{"formula": "AgLa3", "sg": "P4/mmm, No. 123", "xc": "r2SCAN", "⟨q_Bader⟩(La) [e]": 0.44, "⟨q_Bader⟩(Ag) [e]": -1.33}
{"formula": "Cu3Mo4Y2C3", "sg": "C2/c, No. 15", "xc": "r2SCAN", "⟨q_Bader⟩(Y) [e]": 1.69, "⟨q_Bader⟩(Mo) [e]": 0.83, "⟨q_Bader⟩(Cu) [e]": -0.66, "⟨q_Bader⟩(C) [e]": -1.57}